{"compound": "rhombohedral Ba2TeSe", "space_group": "No. 166", "method": "r2SCAN+rVV10 and r2SCAN", "electron Fröhlich coupling constant": 1.89, "e⁻ polaron binding energy [meV]": 38, "electron polaron effective mass [m0]": 0.59, "Fröhlich coupling constant α for holes": 2.30, "E_b (hole polaron) [meV]": 46, "polaron-renormalized hole effective mass [m0]": 1.1}
{"compound": "Rb2HgAuI6", "space_group": "C2/m", "method": "r2SCAN+rVV10", "absolute value of the spin moment μ_S at the Au site (SOC included) [μ_B]": 0.20}
{"compound": "CsRbCa2P2", "space_group": "P4mm", "method": "r2SCAN+rVV10", "zz component of the Cs electric-field-gradient tensor in its principal axis system [×10²¹ V/m²]": -3.40, "(V_xx − V_yy)/V_zz at the Cs site": 0.00, "absolute value of eQV_zz/h at the cesium nucleus [MHz]": 0.282, "highest-frequency Cs NQR line [MHz]": 0.060, "zz component of the Rb electric-field-gradient tensor in its principal axis system [×10²¹ V/m²]": -2.04, "(V_xx − V_yy)/V_zz at the Rb site": 0.00}
{"compound": "CrGeON", "space_group": "Pmc21", "method": "r2SCAN and HSE06", "highest LO frequency of the IR-active modes [1/cm]": 918}
{"compound": "La2Cu2O5", "space_group": "C2/m", "method": "r2SCAN and HSE06", "static relative permittivity": 16}
{"compound": "orthorhombic Rb2Cr2O(AsO4)2", "space_group": "No. 62", "method": "r2SCAN+U shifted to the HSE06 gap", "static index of refraction (electronic only)": 1.75, "electronic contribution to the dielectric constant": 3.08, "index of refraction at 589 nm": 1.78, "zero-frequency electronic birefringence Δn(0)": 0.031, "Δn(589 nm)": 0.036, "Abbe number V_d": 40}
{"compound": "orthorhombic CsLi2Br2Cl", "space_group": "No. 63", "method": "r2SCAN+rVV10", "electron effective mass [m0]": 0.40}
{"compound": "cubic Y3Au3Sb4", "space_group": "No. 220", "method": "r2SCAN", "number of 5p electrons per antimony atom in filled states": 3.8, "normalized first moment of the occupied Sb 5p projected density of states about the VBM [eV]": -2.68}